[r²SCAN] Y3Pt2CuIn3 (P-62m): reflectance (450 nm) = 47 %, reflectance (550 nm) = 53 %, reflectance (633 nm) = 54 %, reflectance (650 nm) = 55 %
[r²SCAN] Bi3O5 (C2/m): theoretical band gap with spin-orbit coupling = 0.00 eV
[r²SCAN] Cu2Au6Sn (C2/m): states at Fermi level with spin-orbit coupling = 0.30 per eV per atom
[AM05] Ni₂B (dinickel boride) (P6̄2m): density of states within about 0.2 eV of the Fermi level = 0.645 states/eV per atom